{"formula": "Ba3ScZr2O9", "sg": "P-3m1", "case": "Ba(Zr)[0], supercell size: 30 atoms, reference: pure elements", "xc": "r²SCAN", "remark": "doubtful: it includes the strain energy of another functional's geometry", "formation enthalpy [eV]": 8.09}
{"formula": "Cs4Na2BiP", "sg": "P-6m2", "xc": "r2SCAN+rVV10", "valence-band hole effective mass within the ab plane [m₀]": 3.8, "mh* (∥ c) [m₀]": 3.8}
{"formula": "ScTeSe4", "sg": "C2/m", "case": "(310) surface, ending in half a plane of Te over Se", "xc": "r2SCAN+rVV10", "Δz of surface Te (positive away from the slab center) [Å]": 0.07}
{"formula": "Be2Cd3Se5", "sg": "R3m", "xc": "r²SCAN", "mean atomic volume [Å^3/atom]": 24.0}